{"compound": "scandium tungsten copper carbide ScWCu2C", "space_group": "#129", "method": "r2SCAN", "magnetic moment [μ_B/atom]": 0.00}
{"compound": "ScMoF6", "space_group": "Fm-3m", "method": "r2SCAN+U", "magnetic moment [μ_B/atom]": 0.00}
{"compound": "RbKMnS3", "space_group": "P-1", "method": "r2SCAN+rVV10", "magnetic moment [μ_B/atom]": 0.00}
{"compound": "zirconium iron nickel germanide Zr3Fe3NiGe2", "space_group": "#189", "method": "r2SCAN", "magnetic moment [μ_B/atom]": 0.82}
{"compound": "Fe-Ru compound FeRu3", "space_group": "#25", "method": "r2SCAN", "magnetic moment [μ_B/atom]": 0.00}
{"compound": "CaLa12Y3", "space_group": "P4/mmm", "method": "r2SCAN", "magnetic moment [μ_B/atom]": 0.00}
{"compound": "vanadium gallium antimonide V6GaSb", "space_group": "#200", "method": "r2SCAN", "magnetic moment [μ_B/atom]": 0.15}
{"compound": "La-Co-Ga compound La6Co3Ga", "space_group": "#11", "method": "r2SCAN", "magnetic moment [μ_B/atom]": 0.00}
{"compound": "cesium lanthanum plutonium oxide Cs2LaPu3O12", "space_group": "#12", "method": "r2SCAN+U", "magnetic moment [μ_B/atom]": 0.00}
{"compound": "RhBO3", "space_group": "#167", "method": "r2SCAN", "magnetic moment [μ_B/atom]": 0.00}
{"compound": "Mn5CrO8", "space_group": "C2/m", "method": "r2SCAN+U", "magnetic moment [μ_B/atom]": 0.00}
{"compound": "scandium cobalt rhodium carbide ScCoRh2C", "space_group": "#123", "method": "r2SCAN", "magnetic moment [μ_B/atom]": 0.00}
{"compound": "Y4Ga2O9", "space_group": "P21/c", "method": "r2SCAN", "magnetic moment [μ_B/atom]": 0.00}
{"compound": "yttrium bismuth telluride Y2BiTe2", "space_group": "#129", "method": "r2SCAN+rVV10", "magnetic moment [μ_B/atom]": 0.00}
{"compound": "europium hydride chloride", "space_group": "#129", "method": "HSEsol", "magnetic moment [μ_B/atom]": 2.33}
{"compound": "Tl3Ce2USe6", "space_group": "C2/m", "method": "r2SCAN+rVV10", "magnetic moment [μ_B/atom]": 0.00}
{"compound": "sodium uranium vanadium oxide Na2UV2O6", "space_group": "#12", "method": "r2SCAN+U", "magnetic moment [μ_B/atom]": 0.55}
{"compound": "M6C-type W3Fe3C", "method": "r2SCAN", "magnetic moment [μ_B/atom]": 1.09}
{"compound": "copper chromium oxide Cu2CrO2", "space_group": "#164", "method": "r2SCAN", "remark": "not the ground state", "magnetic moment [μ_B/atom]": 0.54}
{"compound": "ErAgTe2", "space_group": "P-421m", "method": "HSE06+D3", "remark": "4f moments left out", "magnetic moment [μ_B/atom]": 0.00}
{"compound": "bismuth orthoniobate", "space_group": "#152", "method": "r2SCAN", "magnetic moment [μ_B/atom]": 0.00}
{"compound": "olivine MgFeSiO4", "method": "r2SCAN+U", "magnetic moment [μ_B/atom]": 0.00}
{"compound": "Nb-Co compound Nb3Co", "space_group": "#223", "method": "r2SCAN", "remark": "the magnetic order is undecided", "magnetic moment [μ_B/atom]": 0.00}
{"compound": "Ti4CoCu8Al3", "space_group": "P4/mmm", "system": "+1.6% biaxial strain in the (001) plane", "method": "HSE06", "remark": "doubtful: the cells may be in different spin or electronic states, so their differences needn't come from the stated change", "magnetic moment [μ_B/atom]": 0.37}
{"compound": "Hg4SiS6", "space_group": "#9", "method": "HSE06", "magnetic moment [μ_B/atom]": 0.00}
{"compound": "Mn3Ga4", "space_group": "P4/mmm", "method": "r2SCAN", "magnetic moment [μ_B/atom]": 0.50}
{"compound": "lanthanum silicide La3Si2", "space_group": "#127", "method": "PBE+D3", "magnetic moment [μ_B/atom]": 0.00}
{"compound": "Nd2MgSiO6", "space_group": "#148", "method": "r2SCAN", "remark": "4f moments left out", "magnetic moment [μ_B/atom]": 0.00}
{"compound": "Na8Bi3Nb5O24", "space_group": "R3", "method": "r2SCAN", "magnetic moment [μ_B/atom]": 0.00}
{"compound": "scandium molybdenum nitride Sc3MoN5", "space_group": "#166", "method": "r2SCAN", "magnetic moment [μ_B/atom]": 0.00}
{"compound": "Ra4OF6", "space_group": "#137", "method": "r2SCAN", "magnetic moment [μ_B/atom]": 0.00}
{"compound": "lanthanum(II) fluoride", "space_group": "#139", "method": "r2SCAN", "magnetic moment [μ_B/atom]": 0.00}